Ba$_2$CoCuN in P4/mmm, #123 / DFT-r2SCAN / shear modulus G: 28.2 GPa / elastic modulus: 72.4 GPa / Poisson's ratio: 0.28 / ρ$_{calc}$: 5.86 g/cc / bulk modulus (K): 53.4 GPa / elastic anisotropy index Aᵁ: 2.4
LaAg4In8 in I4/mmm / DFT-r2SCAN / shear modulus G: 18.3 GPa / elastic modulus: 50.0 GPa / Poisson's ratio: 0.37 / ρ$_{calc}$: 8.36 g/cc / bulk modulus (K): 64.0 GPa / elastic anisotropy index Aᵁ: 0.17
Pd$_5$ZnAs in P4/mmm, #123 / DFT-r2SCAN / shear modulus G: 57 GPa / elastic modulus: 154 GPa
AgAuSe4 in P2/c / DFT-r2SCAN / shear modulus G: 17.9 GPa / elastic modulus: 46.3 GPa / Poisson's ratio: 0.29 / ρ$_{calc}$: 7.17 g/cc / bulk modulus (K): 34.4 GPa / elastic anisotropy index Aᵁ: 1.2
CoMo$_2$F$_{12}$ in P$\bar{1}$, #2 / r2SCAN+U+rVV10 / shear modulus G: 14 GPa / elastic modulus: 36 GPa
TiCu$_4$Zn$_5$ in P4/mmm, #123 / DFT-r2SCAN / shear modulus G: 52.0 GPa / elastic modulus: 138 GPa / Poisson's ratio: 0.32 / ρ$_{calc}$: 8.02 g/cc / bulk modulus (K): 130 GPa / elastic anisotropy index Aᵁ: 3.9
Fe$_2$Ni$_5$Pt$_4$ in C2/m, #12 / DFT-r2SCAN / shear modulus G: 82.2 GPa / elastic modulus: 220 GPa / Poisson's ratio: 0.34 / ρ$_{calc}$: 14 g/cc / bulk modulus (K): 222 GPa / elastic anisotropy index Aᵁ: 0.83
HfNbGe$_2$Sb$_2$ in P4mm, #99 / DFT-r2SCAN / shear modulus G: 84.4 GPa / elastic modulus: 205 GPa / Poisson's ratio: 0.21 / ρ$_{calc}$: 9.18 g/cc / bulk modulus (K): 119 GPa / elastic anisotropy index Aᵁ: 0.15
TiTa$_5$Nb$_4$ in P4/mmm, #123 / DFT-r2SCAN / shear modulus G: 48.0 GPa / elastic modulus: 132 GPa / Poisson's ratio: 0.38 / ρ$_{calc}$: 12.2 g/cc / bulk modulus (K): 177 GPa / elastic anisotropy index Aᵁ: 0.06
Sr$_2$MgAg$_3$Sn$_4$ in P$\bar{4}$m2, #115 / DFT-r2SCAN / shear modulus G: 19.5 GPa / elastic modulus: 52.2 GPa / Poisson's ratio: 0.34 / ρ$_{calc}$: 6.40 g/cc / bulk modulus (K): 52.3 GPa / elastic anisotropy index Aᵁ: 0.42
Ca6Sn2NCl in Fm-3m / DFT-r2SCAN / shear modulus G: 37 GPa / elastic modulus: 87 GPa
CuPt$_2$F$_{12}$ in P$\bar{1}$, #2 / r2SCAN+rVV10 / shear modulus G: 20.7 GPa / elastic modulus: 52.4 GPa / Poisson's ratio: 0.27 / ρ$_{calc}$: 6.32 g/cc / bulk modulus (K): 36.9 GPa / elastic anisotropy index Aᵁ: 0.35
Y6PS5 in C2/m / DFT-r2SCAN / shear modulus G: 53.1 GPa / elastic modulus: 134 GPa / Poisson's ratio: 0.26 / ρ$_{calc}$: 4.68 g/cc / bulk modulus (K): 94.9 GPa / elastic anisotropy index Aᵁ: 1.6
Zr3Rh4Al8 in Fm-3m / DFT-r2SCAN / shear modulus G: 97.3 GPa / elastic modulus: 243 GPa / Poisson's ratio: 0.25 / ρ$_{calc}$: 6.32 g/cc / bulk modulus (K): 160 GPa / elastic anisotropy index Aᵁ: 0.11
LaPd2Hg3 in P6/mmm / DFT-r2SCAN / shear modulus G: 22 GPa / elastic modulus: 61 GPa